Crystal & Symmetry & Case & Method & Result \\
\hline
VFeCoSn & F-43m & - & PBEsol & elastic constant C12 177.0 GPa; elastic constant C44 82.46 GPa; largest spin moment on one atom 1.026 μB; Poisson's ratio (Hill average) 0.361; longitudinal speed of sound in a polycrystal 5.624 km/s; transverse speed of sound in a polycrystal 2.620 km/s \\
Sn$_2$Ni$_3$Cu$_3$ & Fmmm & +3% equibiaxial strain in (100) & PBEsol & density of states within about 0.2 eV of the Fermi level 0.572 states/eV per atom; mean in-plane stress, positive in tension 2.888 GPa \\